First-principles data

formula, space group, functional, result
filled skutterudite As12LaRu4, Im-3, r2SCAN, rms displacement along one axis at 0 K (La) 0.042 Å; rms displacement along one axis at 0 K (Ru) 0.031 Å; rms displacement along one axis at 0 K (As) 0.037 Å
Fe4Si7Zr4, I4/mmm, r2SCAN, rms displacement along one axis at 0 K (Zr) 0.033 Å; rms displacement along one axis at 0 K (Fe) 0.037 Å; rms displacement along one axis at 0 K (Si) 0.048 Å
Se4Ti5, I4/m, r2SCAN, rms displacement along one axis at 0 K (Ti) 0.043 Å; rms displacement along one axis at 0 K (Se) 0.039 Å
Ag2HgI2S, Cmc2_1, r2SCAN+rVV10, rms displacement along one axis at 0 K (Ag) 0.062 Å; rms displacement along one axis at 0 K (Hg) 0.046 Å; rms displacement along one axis at 0 K (S) 0.057 Å; rms displacement along one axis at 0 K (I) 0.050 Å
BeTe, R-3m, r2SCAN+rVV10, rms displacement along one axis at 0 K (Be) 0.074 Å; rms displacement along one axis at 0 K (Te) 0.040 Å
Ag3Se4Ta, P-43m, r2SCAN+rVV10, rms displacement along one axis at 0 K (Ag) 0.053 Å; rms displacement along one axis at 0 K (Ta) 0.034 Å; rms displacement along one axis at 0 K (Se) 0.047 Å
BaGa2Ge2O8, P2_1/c, r2SCAN, rms displacement along one axis at 0 K (Ba) 0.039 Å; rms displacement along one axis at 0 K (Ga) 0.039 Å; rms displacement along one axis at 0 K (Ge) 0.037 Å; rms displacement along one axis at 0 K (O) 0.062 Å
SrCu(OH)4·H2O, P2/c, r2SCAN, rms displacement along one axis at 0 K (Sr) 0.044 Å; rms displacement along one axis at 0 K (Cu) 0.046 Å; rms displacement along one axis at 0 K (O) 0.069 Å; rms displacement along one axis at 0 K (H) 0.148 Å
GeB4O7, Pmn21, r2SCAN, rms displacement along one axis at 0 K (Ge) 0.040 Å; rms displacement along one axis at 0 K (B) 0.048 Å; rms displacement along one axis at 0 K (O) 0.048 Å
AlO3Si, P-31m, r2SCAN, rms displacement along one axis at 0 K (Al) 0.042 Å; rms displacement along one axis at 0 K (Si) 0.039 Å; rms displacement along one axis at 0 K (O) 0.049 Å
O6SrTeTi, P-31c, r2SCAN, rms displacement along one axis at 0 K (Sr) 0.042 Å; rms displacement along one axis at 0 K (Ti) 0.042 Å; rms displacement along one axis at 0 K (Te) 0.031 Å; rms displacement along one axis at 0 K (O) 0.057 Å
B1 PY, -, r2SCAN, rms displacement along one axis at 0 K (Y) 0.037 Å; rms displacement along one axis at 0 K (P) 0.048 Å
skippenite (Bi2TeSe2), R-3m, r2SCAN+rVV10, rms displacement along one axis at 0 K (Bi) 0.038 Å; rms displacement along one axis at 0 K (Te) 0.040 Å; rms displacement along one axis at 0 K (Se) 0.046 Å
Ca2CoNiO12Si4, C2, r2SCAN+U, rms displacement along one axis at 0 K (Ca) 0.049 Å; rms displacement along one axis at 0 K (Ni) 0.039 Å; rms displacement along one axis at 0 K (Co) 0.040 Å; rms displacement along one axis at 0 K (Si) 0.040 Å; rms displacement along one axis at 0 K (O) 0.055 Å
α-HfO8W2, -, r2SCAN, rms displacement along one axis at 0 K (Hf) 0.030 Å; rms displacement along one axis at 0 K (W) 0.032 Å; rms displacement along one axis at 0 K (O) 0.068 Å
monoclinic Li2O4S, -, r2SCAN, rms displacement along one axis at 0 K (Li) 0.084 Å; rms displacement along one axis at 0 K (S) 0.045 Å; rms displacement along one axis at 0 K (O) 0.065 Å
CrGe3La, P6_3/mmc, r2SCAN, rms displacement along one axis at 0 K (La) 0.036 Å; rms displacement along one axis at 0 K (Cr) 0.044 Å; rms displacement along one axis at 0 K (Ge) 0.041 Å
Ba4NiO6, R-3c, r2SCAN+U, rms displacement along one axis at 0 K (Ba) 0.037 Å; rms displacement along one axis at 0 K (Ni) 0.036 Å; rms displacement along one axis at 0 K (O) 0.060 Å
AlBa2O6Ta, Fm-3m, r2SCAN, rms displacement along one axis at 0 K (Ba) 0.032 Å; rms displacement along one axis at 0 K (Al) 0.045 Å; rms displacement along one axis at 0 K (Ta) 0.025 Å; rms displacement along one axis at 0 K (O) 0.053 Å
MgGa2SiN4, I-42m, r2SCAN, rms displacement along one axis at 0 K (Mg) 0.048 Å; rms displacement along one axis at 0 K (Ga) 0.035 Å; rms displacement along one axis at 0 K (Si) 0.038 Å; rms displacement along one axis at 0 K (N) 0.048 Å
Br9Hf2Rb, P2/c, r2SCAN+rVV10, rms displacement along one axis at 0 K (Rb) 0.069 Å; rms displacement along one axis at 0 K (Hf) 0.038 Å; rms displacement along one axis at 0 K (Br) 0.054 Å
CrPO4, Imma, r2SCAN+U, rms displacement along one axis at 0 K (Cr) 0.036 Å; rms displacement along one axis at 0 K (P) 0.038 Å; rms displacement along one axis at 0 K (O) 0.053 Å
PtSi2, Pnnm, r2SCAN, rms displacement along one axis at 0 K (Pt) 0.029 Å; rms displacement along one axis at 0 K (Si) 0.048 Å
ScPSe2S2, P-1, r2SCAN+rVV10, rms displacement along one axis at 0 K (Sc) 0.050 Å; rms displacement along one axis at 0 K (P) 0.049 Å; rms displacement along one axis at 0 K (Se) 0.046 Å; rms displacement along one axis at 0 K (S) 0.057 Å